Calculated properties

According to hybrid DFT (HSE06), SrAcCoO4 [Ama2] has a max abs(m) in Co atomic spheres of 2.01 Bohr magnetons.
At the r²SCAN+rVV10 level, Y6WTe2 [P-62m] shows a resistivity × MFP, worst axis of 34.2 ×10⁻¹⁶ Ω m².
According to DFT (r2SCAN), Li3LaAs2 [P-3m1] (at a temperature of 300 K) has an intragrain lattice thermal conductivity along a for a grain size of 100 nm of 2.8 W/(m K), a lattice thermal conductivity κ_L of an individual 100 nm crystallite along the b axis of 2.8 W/(m K) and a c-axis κ_ph within one 100 nm crystallite of 2.1 W/(m K).
According to DFT (r2SCAN), Pd3Zn3Si [R-3m] has an unsigned quadrupole coupling constant (QCC) of Zn of 19.9 MHz, a position of the highest-frequency peak in the zinc NQR spectrum of 5.74 MHz, a zz component of the Si electric-field-gradient tensor in its principal axis system of 2.65 ×10²¹ V/m² and a (V_xx − V_yy)/V_zz at the Si site of 0.00.
According to DFT (r2SCAN), Y2Ti4O11 [C2/c] has a per-axis rms displacement of Y atoms from equilibrium at 0 K of 0.038 Å, a per-axis rms displacement of Ti atoms from equilibrium at 0 K of 0.039 Å and a per-axis rms displacement of O atoms from equilibrium at 0 K of 0.056 Å.
At the PBEsol+SOC level, Sb substituting for Ca in cubic CaSiO3 perovskite [Pm-3m] (1 in 8) (remark: doubtful) shows a total spin moment per cell of 0.311 Bohr magnetons, a maximum local spin moment of 0.128 Bohr magnetons and a maximum magnitude of the site-projected orbital moment of 0.235 Bohr magnetons.
According to optB88-vdW, NbBr5 (niobium pentabromide) [P-1] has an E_form of -0.91 eV atom⁻¹. As measured, NbBr5 (monoclinic) has a formation enthalpy of -0.96 eV/atom (298 K).
At the DFT (r2SCAN) level, Ca3Ag2 [Immm] shows an E_form of -0.22 eV atom⁻¹.
According to r²SCAN+U+rVV10, W2NCl8 [P-1] has a max. phonon frequency of 707 cm-1, a maximum ω_LO(Γ) of 707 cm-1, a ⟨ω_ph⟩ of 211 cm-1, a θ_D (from mean phonon frequency) of 405 K, a widest phononic band gap of 280 cm-1 and a zero-point energy correction of 39.3 meV per atom.
According to PET-OMAD-S (machine-learned potential), CuYGe [P63mc] has a softest optical mode frequency at q = 0 (negative if unstable) of 95.01 cm-1.
At the r²SCANh level, La2Ti3O9 [C2/m] shows an E_form of -3.59 eV atom⁻¹.
At the DFT (r2SCAN) level, NiRhCuAl [F-43m] shows a ħω_p of 4.95 eV, an rms electron group velocity at E_F of 5.82 ×10⁵ m/s and a ρλ of 13.8 ×10⁻¹⁶ Ω m².
According to r²SCAN+rVV10, Rb2CeNd2Se6 [C2/m] has a m_e* (DOS) of 32 m_e, a N_C (300 K) of 4.5e+21 per cm³, a gap to the next-higher conduction band of 0.15 eV, a m_h* of 1.7 m_e, a DOS effective mass m*_DOS (holes) of 4.7 m_e and a N_V (300 K) of 2.5e+20 per cm³.
According to r²SCAN+rVV10, Ba3ZnIn [Cmcm] has a stiffness coefficient c11 of 41.4 GPa, a stiffness coefficient c12 of 9.8 GPa, a stiffness coefficient c13 of 5.0 GPa, a stiffness coefficient c22 of 23.0 GPa, a stiffness coefficient c23 of 9.7 GPa and a stiffness coefficient c33 of 41.3 GPa.
At the DFT (r2SCAN) level, Sc2MgPt [P4/mmm] shows a mean Bader effective charge Q_B of Sc of 1.40 e and a mean Bader effective charge Q_B of Pt of -2.57 e.
According to DFT (r2SCAN), ordered BeTe0.75Se0.25 [P-4m2] (at a temperature of 300 K) has a third-order anharmonic force in classically sampled thermal configurations as a percent of the harmonic force of 16, a percentage share of four-phonon interactions in the scattering of heat-conducting phonons of 6 and a percentage of lattice thermal conductivity from wave-like tunnelling of 0.00.
At the DFT (r2SCAN) level, V2MnRu [Fm-3m] shows a mean Bader basin volume V_Bader of V of 10.3 Å3, a mean Bader basin volume V_Bader of Mn of 13.3 Å3 and a mean Bader basin volume V_Bader of Ru of 19.7 Å3.
At the hybrid DFT (HSE06) level, AgIr(SO4)2 [C2/m] shows a computed direct gap E_g^dir of 3.64 eV.
According to DFT (r2SCAN), LuTa3O9 [P21/m] has a linear pressure coefficient of E_g of 23.0 meV/GPa, a computed band gap volume deformation potential of -3.54 eV, a computed volume deformation potential of the minimum direct band gap of -2.14 eV and a bulk modulus of 154 GPa.
At the r²SCAN+rVV10 level, C16H15 [P-1] shows a linear pressure coefficient of E_g of 90.5 meV/GPa, a computed band gap volume deformation potential of -1.02 eV, a computed volume deformation potential of the minimum direct band gap of -1.02 eV and a bulk modulus of 11.3 GPa.
According to DFT (r2SCAN), cubic europium(II) fluoride has a computed band gap of 0.05 eV.
At the r²SCAN+rVV10 level, Cs3AgCa2Cl9 [P-3m1] shows a resistivity × MFP, worst axis of 580 ×10⁻¹⁶ Ω m² and a spin polarization P of the electric current of -100 %.
According to DFT (r2SCAN), WMo14Cr [P4/mmm] has a 5d-projected local density of states at the Fermi level per eV per tungsten atom of 0.30, a 4d-projected local density of states at the Fermi level per eV per molybdenum atom of 0.43 and a 3d-projected local density of states at the Fermi level per eV per chromium atom of 0.67.
At the DFT (r2SCAN) level, Sc2MgIn2 [P4/mbm] shows a 3d-projected local density of states at the Fermi level per eV per scandium atom of 1.06, a 5s-projected local density of states at the Fermi level per eV per indium atom of 0.019 and a 5p-projected local density of states at the Fermi level per eV per indium atom of 0.38.